Computed values

| compound | symmetry | method | result |
|---|---|---|---|
| anti-PbO-type cobalt monoselenide | - | r2SCAN | unit cell volume (Z = 2) 77.36 Å³ |
| tetragonal Ru8Ni | #139 | PBEsol | unit cell volume 235.4 Å³; number of formula units Z 2 |
| monoclinic Ag4Cd2Ge2SeSTe6 | #6 | PET-OMat-S (machine-learned potential) | unit cell volume 498.6 Å³; number of formula units Z 1 |
| tetragonal V3FeCo4 | #139 | MACE-MPA-0 (machine-learned potential) | unit cell volume (16 atoms) 182.8 Å³ |
| orthorhombic C2H6S2 | #19 | r2SCAN+D3(BJ) | unit cell volume (40 atoms) 446.6 Å³ |
| Mg6ZnCdO8 | Cm | PW91 | unit cell volume (32 atoms) 413.8 Å³; volume per atom 12.93 Å³ |
| cubic Tb3Ni6Ga2 | #229 | r2SCAN | unit cell volume (44 atoms) 690.8 Å³ |
| monoclinic HfZr2TiS4O4 | #5 | rMS-RPBEl | unit cell volume 448.6 Å³; number of atoms in the cell 24; volume per atom 18.69 Å³ |
| tetragonal Pt2CuAl | #123 | AM05 | unit cell volume 54.11 Å³; number of formula units Z 1; volume per atom 13.53 Å³ |
| orthorhombic ReRuOs2 | #63 | r2SCAN | unit cell volume (16 atoms) 224.3 Å³ |
| monoclinic Ba2ZnV2O8 | #14 | r2SCAN | unit cell volume 790.9 Å³; number of formula units Z 4 |
| monoclinic Pd2Au3Sn2 | #12 | r2SCAN | unit cell volume (14 atoms) 255.4 Å³ |
| orthorhombic Ni7B2C | #36 | r2SCAN | unit cell volume 356.8 Å³; number of formula units Z 4; volume per atom 8.920 Å³ |
| cubic ScPdGa3 | #221 | r2SCAN | unit cell volume 248.4 Å³; number of formula units Z 3 |
| CsLiCd3O4 | Cm | MACE-MPA-0 (machine-learned potential) | unit cell volume 305.2 Å³; number of formula units Z 2 |
| rhombohedral PbCdSTe | #160 | r2SCAN | unit cell volume (hexagonal axes, Z = 3) 394.2 Å³ |